Simulation summary

With MS0, we obtain for MnGeO2 (Cmc21) a magnetic moment per formula unit of 0.00 μB.
Calculations on (C2F4)5(C2IF3) (P1) with rev-vdW-DF2 yield a total spin moment of 0.00 μB per formula unit.
Calculations on SmTlSe2 (R-3m) with HSE06 hybrid DFT (remark: other calculations of this phase find no net moment) yield a total magnetic moment of 5.19 μB per formula unit.
With r²SCAN+rVV10, we obtain for Cs2Cu2TiSnO6 (P2/c) a total magnetic moment per formula unit of 0.00 μB.
Calculations on CaCr2F12 (R-3) with r²SCAN+rVV10 (remark: the magnetic order is undecided) yield a magnetic moment of 2.00 μB per formula unit.
With vdW-DF-cx, we obtain for LiTlS (R-3m) a total spin moment of 0.00 μB per formula unit.
Calculations on HfMnGe (P-62m) with DFT (PBEsol) yield a net moment of 2.07 μB/formula unit.
With HSE06 hybrid DFT, we obtain for Ca14CdZnO16 (P4/mmm) a magnetic moment of 0.00 μB/formula unit.
Calculations on V5SiC2 (I4/mcm) with r2SCAN meta-GGA yield a total magnetic moment per formula unit of 0.00 μB.
With r²SCAN+U, we obtain for dysprosium chromite (Pnma) (remark: 4f moments left out) a net magnetic moment per f.u. of 0.00 μ_B.
Calculations on Fe3GaO6 (R3) with r²SCAN+U yield a total spin moment of 5.0 μB per formula unit.
Calculations on Y2MoO5 (Pnma) with r²SCAN+U yield a net moment per formula unit of 2.0 μB.